compound & space group & case & functional & remark & result & experimental value \\
\hline
K2Cu5Te5 (potassium copper telluride) & No. 63 & (023) surface plane & DFT (r2SCAN) & - & vacuum work function 4.45 eV & - \\
LiCd2GaS4 (lithium cadmium gallium sulfide) & No. 121 & (001) in-plane biaxial strain of -3% & HSE03 & - & minimum optical phonon frequency ω_min at the Γ point (imaginary modes negative) 69.14 cm^-1 & - \\
YSbS3 & P21/m & - & r2SCAN+rVV10 with HSE06 band edges & - & p-type pinning level above the valence band edge -0.06 eV; n-type pinning energy below the conduction band minimum 0.18 eV & - \\
InSb0.125As0.875–In0.375Al0.625As0.8125Sb0.1875 heterointerface (substrate: GaSb(001)) & - & - & HSE06 + SOC & - & CBM of the second layer relative to the first layer 0.763 eV; VBM of the first layer relative to the second layer 0.128 eV; calculated band gap of the first layer 0.135 eV; calculated band gap of the second layer 1.03 eV & - \\
Li2O2 & C2/m & - & DFT (r2SCAN) & - & energy above hull (E_hull) 22 meV atom⁻¹; crystal binding energy relative to isolated atoms 3.71 eV/atom; density ρ 2.17 g/cm³ & Li2O2 (P63/mmc): density = 2.31 g/cm³ \\
Te2O5(001) covered by Ag(110), fit 3 & - & - & r2SCAN+rVV10 & - & minimum distance across the interface d_min 2.25 Å; interface dipole Δ -0.942 eV & - \\
FeCoNi3 intermetallic & No. 63 & - & DFT (r2SCAN) & - & cell volume per atom 10.8 Å^3/atom & - \\
Ba2Zn3As2O2 & No. 139 & - & r2SCAN + SOC & The undoped crystal's own electrons and holes change the coefficient by 10 μV/K or more up to 10¹⁸ per cm³ at 600 K and up to 10¹⁹ at 900 K, and the second set's often at heavier doping and lower temperature too. Those values, of which some even have their sign reversed, hang on the gap, and on giving electrons and holes the same relaxation time. r2SCAN usually makes a gap too narrow. HSE06 gives these bands a gap of 0.96 eV & σ_aa/τ at zero doping and T = 300 K 4.7e-05 ×10¹⁸ per Ω m s; σ_aa/τ at zero doping and T = 600 K 0.031 ×10¹⁸ per Ω m s; σ_aa/τ at zero doping and T = 900 K 0.36 ×10¹⁸ per Ω m s; intrinsic c-axis conductivity normalised by the relaxation time τ at 300 K 6.6e-06 ×10¹⁸ per Ω m s; intrinsic c-axis conductivity normalised by the relaxation time τ at 600 K 0.0049 ×10¹⁸ per Ω m s; intrinsic c-axis conductivity normalised by the relaxation time τ at 900 K 0.059 ×10¹⁸ per Ω m s & - \\
Zr2Ir2Al intermetallic & No. 71 & - & DFT (r2SCAN) & - & density of states at the Fermi energy including spin-orbit interaction 0.69 per eV per atom; E_coh (SOC) 6.46 eV/atom & - \\
CaAl12O19 (calcium aluminum oxide) & No. 186 & calculated at 300 K & DFT (r2SCAN) & - & phononic part of the thermal conductivity 3.2 W m-1 K-1; isotopically pure lattice thermal conductivity 3.2 W m-1 K-1; phonon thermal conductivity for a grain size of 100 nm 3.1 W m-1 K-1; thermal diffusivity of the lattice 1.1 mm²/s; isochoric volumetric heat capacity 2.93 MJ/(m³ K); heat-capacity-weighted anharmonic linewidth (% of frequency) 2.8 & - \\
Li2ZrF6 & C2/c & - & DFT (r2SCAN) & - & conduction-band effective mass 11.00 m₀ & - \\
CaSiF6 & No. 225 & - & hybrid DFT (HSE06) & - & high-frequency relative permittivity 1.75; RI 1.32; birefringence Δn 0.000; sub-gap reflectivity R 0.019; electronic polarisability 5.81 Å³ per formula unit & - \\
Mn2Fe3Zn intermetallic & No. 123 & - & DFT (r2SCAN) & - & mean Bader effective charge Q_B of Mn 0.23 e; mean Bader effective charge Q_B of Fe -0.11 e; mean Bader effective charge Q_B of Zn -0.13 e & - \\
Sr3ZnO4 (strontium zinc oxide) & No. 65 & - & r2SCAN0 & - & calculated E_gap 4.55 eV & - \\
SrEuH2Br2 & No. 99 & - & r2SCAN shifted to the HSE06 gap & - & RI (long-wavelength limit) 1.92; high-frequency relative permittivity 3.67; n(589 nm) 1.97; optical anisotropy Δn in the long-wavelength limit 0.018; optical birefringence at 589 nm 0.022; ν_d 18 & - \\
NH4GaF4 & I4/mcm & - & hybrid DFT (HSE06) & - & calculated smallest direct gap 7.85 eV; calculated energy gap including spin-orbit interaction 7.84 eV & - \\
Li2Mg2Rh2B (lithium magnesium rhodium boride) & No. 139 & - & DFT (r2SCAN) & - & enthalpy of formation -0.35 eV/atom & - \\
Fe8Co3Ni & C2/m & - & hybrid DFT (HSE06) & - & enthalpy of formation -0.28 eV/atom & - \\
Rb3LaCl6 (rubidium lanthanum chloride) & No. 12 & - & DFT (PBEsol) & - & cell volume per atom 36.3 Å^3/atom & - \\
Y2RhB10 & Pbam & - & DFT (r2SCAN) & metallic, and in good metals electrons carry most of the heat & ratio of bulk modulus to shear modulus 1.71; longitudinal wave speed c_L 8.45 km s⁻¹; transverse sound velocity 4.84 km s⁻¹; Debye velocity 5.38 km s⁻¹; Debye temperature T_D 738 K; minimal lattice thermal conductivity (k_min) 2.1 W m-1 K-1 & - \\
chalcopyrite ZnSiAs2 & - & - & r2SCAN0 & - & high-frequency relative permittivity 9.41 & electronic permittivity = 10.308 (in the basal plane) \\
AlIn3P4 (aluminum indium phosphide) & No. 215 & uniaxial [111] strain of -3%, laterally clamped & DFT (PBEsol) & - & minimum optical phonon frequency ω_min at the Γ point (imaginary modes negative) 59.43 cm^-1 & - \\
Sr2MnNbO6 (strontium manganese niobium oxide) & No. 12 & - & r2SCAN+U shifted to the HSE06 gap & - & high-frequency relative permittivity 4.53; n(589 nm) 2.20; optical anisotropy Δn in the long-wavelength limit 0.116; optical birefringence at 589 nm 0.154; photon energy hν at the 1 per micron onset of direct absorption 2.81 eV & - \\
ZrGa/c-BN(001) interface & - & - & r2SCAN with HSE06 band edges & this method failed its lab check & n-type Schottky barrier 2.71 eV; p-type Schottky barrier 3.07 eV & - \\